r2SCAN predicts that PbAcTaO6 (P-31c) has a m_e* (DOS) of 0.70 mₑ, a conduction band effective density of states N_c at room temperature of 1.5e+19 per cm³, an energy separation to the next conduction band of 0.08 eV, a valence-band hole effective mass of 5.4 mₑ, a density of states effective mass of holes of 9.0 mₑ and an effective valence band density of states (300 K) of 6.8e+20 per cm³.

r2SCAN gives lead iodide hydroxide (Pb(OH)I) (Pnma) a m_e* (DOS) of 1.3 mₑ, a conduction band effective density of states N_c at room temperature of 3.8e+19 per cm³, an energy separation to the next conduction band of 0.00 eV, a valence-band hole effective mass of 1.3 mₑ, a density of states effective mass of holes of 2.7 mₑ and an effective valence band density of states (300 K) of 1.1e+20 per cm³.

r2SCAN predicts that HfZr2Ni4Bi2Sb2 (I-42m) has a m_e* (DOS) of 2.0 mₑ, a conduction band effective density of states N_c at room temperature of 7e+19 per cm³, an energy separation to the next conduction band of 0.00 eV, a valence-band hole effective mass of 1.0 mₑ, a density of states effective mass of holes of 2.5 mₑ and an effective valence band density of states (300 K) of 9.8e+19 per cm³.

r2SCAN gives Cs3RbRe2O8 (C2/m) a m_e* (DOS) of 9.3 mₑ, a conduction band effective density of states N_c at room temperature of 7.1e+20 per cm³, an energy separation to the next conduction band of the same spin of 0.07 eV, a valence-band hole effective mass of 17 mₑ, a density of states effective mass of holes of 17 mₑ and an effective valence band density of states (300 K) of 1.8e+21 per cm³.

r2SCAN gives Sr3TeO4I2 (Amm2) a m_e* (DOS) of 1.7 mₑ, a conduction band effective density of states N_c at room temperature of 5.4e+19 per cm³, an energy separation to the next conduction band of 0.77 eV, a valence-band hole effective mass of 3.6 mₑ, a density of states effective mass of holes of 5.3 mₑ and an effective valence band density of states (300 K) of 3.1e+20 per cm³.

r2SCAN+rVV10 predicts that C15H15ClN4O4 (P-1) has a m_e* (DOS) of 11 mₑ, a conduction band effective density of states N_c at room temperature of 8.9e+20 per cm³, an energy separation to the next conduction band of 0.13 eV, a valence-band hole effective mass of 21 mₑ, a density of states effective mass of holes of 9.8 mₑ and an effective valence band density of states (300 K) of 7.7e+20 per cm³.

r2SCAN+rVV10 predicts that TlIrBr6 (C2/m) has a m_e* (DOS) of 2.9 mₑ, a conduction band effective density of states N_c at room temperature of 1.3e+20 per cm³, an energy separation to the next conduction band of 1.10 eV, a valence-band hole effective mass of 1.7 mₑ, a density of states effective mass of holes of 2.2 mₑ and an effective valence band density of states (300 K) of 8.2e+19 per cm³.

r2SCAN+rVV10 predicts that K2VSe3 (P-1) has a m_e* (DOS) of 4.8 mₑ, a conduction band effective density of states N_c at room temperature of 2.7e+20 per cm³, an energy separation to the next conduction band of the same spin of 0.02 eV, a valence-band hole effective mass of 8.6 mₑ, a density of states effective mass of holes of 8.8 mₑ and an effective valence band density of states (300 K) of 6.6e+20 per cm³.

r2SCAN+rVV10 gives InSnBr3 (R-3) a m_e* (DOS) of 3.1 mₑ, a conduction band effective density of states N_c at room temperature of 1.4e+20 per cm³, an energy separation to the next conduction band of 0.08 eV, a valence-band hole effective mass of 3.1 mₑ, a density of states effective mass of holes of 3.3 mₑ and an effective valence band density of states (300 K) of 1.5e+20 per cm³.

r2SCAN+rVV10 predicts that ThGeS4 (I41/amd) has a m_e* (DOS) of 0.33 mₑ, a conduction band effective density of states N_c at room temperature of 4.8e+18 per cm³, an energy separation to the next conduction band of 1.91 eV, a valence-band hole effective mass of 1.2 mₑ, a density of states effective mass of holes of 1.8 mₑ and an effective valence band density of states (300 K) of 6.1e+19 per cm³.

r2SCAN+U+rVV10 predicts that TlTi2Br6 (C2/m) has a m_e* (DOS) of 2.6 mₑ, a conduction band effective density of states N_c at room temperature of 1.1e+20 per cm³, an energy separation to the next conduction band of the same spin of 0.86 eV, an energy offset to the CBM of the other spin channel of 1.56 eV, a valence-band hole effective mass of 4.0 mₑ and a density of states effective mass of holes of 4.4 mₑ.

r2SCAN gives CmAsO3 (P21/m) a m_e* (DOS) of 1.9 mₑ, a conduction band effective density of states N_c at room temperature of 6.8e+19 per cm³, an energy separation to the next conduction band of the same spin of 0.43 eV, a valence-band hole effective mass of 1.8 mₑ, a density of states effective mass of holes of 3.7 mₑ and an effective valence band density of states (300 K) of 1.8e+20 per cm³.

r2SCAN predicts that Cd4BeS5 (I-4) has a m_e* (DOS) of 0.20 mₑ, a conduction band effective density of states N_c at room temperature of 2.2e+18 per cm³, an energy separation to the next conduction band of 2.79 eV, a valence-band hole effective mass of 1.0 mₑ, a density of states effective mass of holes of 2.4 mₑ and an effective valence band density of states (300 K) of 9.6e+19 per cm³.

r2SCAN+U+rVV10 predicts that Cs3KCr2Br9 (P-3m1) has a m_e* (DOS) of 1.2 mₑ, a conduction band effective density of states N_c at room temperature of 3.2e+19 per cm³, an energy separation to the next conduction band of the same spin of 0.07 eV, an energy offset to the CBM of the other spin channel of 2.31 eV, a valence-band hole effective mass of 1.3 mₑ and a density of states effective mass of holes of 1.5 mₑ.

r2SCAN+U gives LaCr(AsO4)2 (P-3m1) a m_e* (DOS) of 5.8 mₑ, a conduction band effective density of states N_c at room temperature of 3.5e+20 per cm³, an energy separation to the next conduction band of the same spin of 0.18 eV, a valence-band hole effective mass of 7.4 mₑ, a density of states effective mass of holes of 12 mₑ and an effective valence band density of states (300 K) of 1e+21 per cm³.

r2SCAN+rVV10 predicts that C9H7NO4Zn (C2/c) has a m_e* (DOS) of 9.2 mₑ, a conduction band effective density of states N_c at room temperature of 7e+20 per cm³, an energy separation to the next conduction band of 0.00 eV, a valence-band hole effective mass of 5.5 mₑ, a density of states effective mass of holes of 7.3 mₑ and an effective valence band density of states (300 K) of 5e+20 per cm³.

r2SCAN predicts that Eu2BN2I (P21/m) has a m_e* (DOS) of 0.30 mₑ, a conduction band effective density of states N_c at room temperature of 4.1e+18 per cm³, an energy separation to the next conduction band of the same spin of 0.49 eV, an energy offset to the CBM of the other spin channel of 0.18 eV, a valence-band hole effective mass of 36 mₑ and a density of states effective mass of holes of 17 mₑ.

r2SCAN gives enargite-type copper thiophosphate a m_e* (DOS) of 1.9 mₑ, a conduction band effective density of states N_c at room temperature of 6.6e+19 per cm³, an energy separation to the next conduction band of 0.00 eV, a valence-band hole effective mass of 1.1 mₑ, a density of states effective mass of holes of 1.4 mₑ and an effective valence band density of states (300 K) of 4.2e+19 per cm³.

r2SCAN+rVV10 predicts that SrBi2S4 (Cmcm) has a m_e* (DOS) of 0.32 mₑ, a conduction band effective density of states N_c at room temperature of 4.6e+18 per cm³, an energy separation to the next conduction band of 0.11 eV, a valence-band hole effective mass of 0.69 mₑ, a density of states effective mass of holes of 1.5 mₑ and an effective valence band density of states (300 K) of 4.8e+19 per cm³.

r2SCAN+U predicts that SrLaTi2O6 (Pc) has a m_e* (DOS) of 0.73 mₑ, a conduction band effective density of states N_c at room temperature of 1.6e+19 per cm³, an energy separation to the next conduction band of the same spin of 0.11 eV, an energy offset to the CBM of the other spin channel of 0.31 eV, a valence-band hole effective mass of 2.4 mₑ and a density of states effective mass of holes of 4.3 mₑ.

r2SCAN+rVV10 predicts that CsUS3 (P63/mmc) has a m_e* (DOS) of 20 mₑ, a conduction band effective density of states N_c at room temperature of 2.2e+21 per cm³, an energy separation to the next conduction band of the same spin of 0.30 eV, a density of states effective mass of holes of 19 mₑ, an effective valence band density of states (300 K) of 2.1e+21 per cm³ and a separation of the two highest valence bands in the VBM spin channel of 0.11 eV.

r2SCAN gives lutetium niobate (LuNbO4) (C2/m) a m_e* (DOS) of 1.4 mₑ, a conduction band effective density of states N_c at room temperature of 4.2e+19 per cm³, an energy separation to the next conduction band of 0.44 eV, a valence-band hole effective mass of 6.5 mₑ, a density of states effective mass of holes of 15 mₑ and an effective valence band density of states (300 K) of 1.5e+21 per cm³.

r2SCAN predicts that BaBiPuO6 (P-31c) has a m_e* (DOS) of 17 mₑ, a conduction band effective density of states N_c at room temperature of 1.8e+21 per cm³, an energy separation to the next conduction band of the same spin of 0.00 eV, a valence-band hole effective mass of 3.6 mₑ, a density of states effective mass of holes of 5.8 mₑ and an effective valence band density of states (300 K) of 3.5e+20 per cm³.

r2SCAN+U+rVV10 predicts that KNa2TiCl6 (P1) has a m_e* (DOS) of 9.8 mₑ, a conduction band effective density of states N_c at room temperature of 7.7e+20 per cm³, an energy separation to the next conduction band of the same spin of 0.02 eV, an energy offset to the CBM of the other spin channel of 0.64 eV, a valence-band hole effective mass of 14 mₑ and a density of states effective mass of holes of 6.7 mₑ.